{"compound": "DyRh3B2", "space_group": "P6/mmm", "system": "(11-21) surface, ending in Rh over DyRh2B2 and, on the other side, ending in DyRh2B2 over Rh", "method": "r²SCAN", "mean surface energy [J/m²]": 1.94, "mean tensile surface stress averaged over directions [N/m]": 2.4}
{"compound": "RbMgBO3", "space_group": "P213", "method": "r²SCAN", "mean electron effective mass [electron masses]": 0.52}
{"compound": "CuTaSe2", "space_group": "P63mc", "method": "r²SCAN", "bulk modulus [GPa]": 112}
{"compound": "C8H8AgF3N4O3S", "space_group": "P-1", "method": "r2SCAN+rVV10", "gap slope with pressure [meV/GPa]": -105, "computed gap slope with log volume [eV]": 1.63, "computed least direct gap slope with log volume [eV]": 1.47, "hydrostatic bulk modulus [GPa]": 15.6}
{"compound": "Y4NiCr3O12", "space_group": "P-1", "method": "r2SCAN+U", "electrons per atom (filled shells, O 2p)": 5.0, "band centre from the valence band top (filled shells, O 2p) [eV]": -3.33}
{"compound": "Tl3Pu2SnTe6", "space_group": "C2/m", "method": "r2SCAN+rVV10", "electrons per atom (filled shells, Tl 6s)": 1.9, "band centre from the Fermi level (filled shells, Tl 6s) [eV]": -4.72, "electrons per atom (filled shells, Tl 6p)": 1.1, "electrons per atom (filled shells, Pu 6d)": 2.2, "electrons per atom (filled shells, Pu 5f)": 5.3, "band centre from the Fermi level (filled shells, Pu 5f) [eV]": -1.17}
{"compound": "Hf3ZrRh2", "space_group": "P4/mmm", "method": "r²SCAN", "interband ε2 (3 eV)": 11, "interband ε2 (5 eV)": 13}
{"compound": "Pt3Ga on 4H-SiC(0001)", "method": "r²SCAN", "interface energy [J/m²]": 0.33}
{"compound": "Li2Tl2ThS4", "space_group": "C2/m", "method": "r²SCAN", "distance to the next valence band [eV]": 0.40}
{"compound": "Zr6IrP2", "space_group": "P-62m", "method": "r²SCAN", "interband ε2 (3 eV)": 13, "interband ε2 (5 eV)": 11}
{"compound": "Ta2FeB2", "space_group": "P4/mbm", "method": "r²SCAN", "field gradient Vzz (Ta) [×10²¹ V/m²]": -5.40, "field gradient's asymmetry (Ta)": 0.49, "quadrupole coupling size (Ta) [MHz]": 414, "highest NQR line (Ta) [MHz]": 86.5, "field gradient Vzz (Fe) [×10²¹ V/m²]": -0.69, "field gradient's asymmetry (Fe)": 0.00}
{"compound": "La3Al2Ge4", "space_group": "C2/m", "method": "r²SCAN", "elastic constant (C44) [GPa]": 44.0, "elastic constant (C55) [GPa]": 14.1, "elastic constant (C66) [GPa]": 34.0, "elastic constant (C15) [GPa]": -12.2, "elastic constant (C25) [GPa]": -2.3, "elastic constant (C35) [GPa]": -0.2}